Calculated properties

| formula | symmetry | functional | energy relative to competing phases [meV per atom] |
|---|---|---|---|
| ZnPd2Zr | Fm-3m | DFT (r2SCAN) | 15 |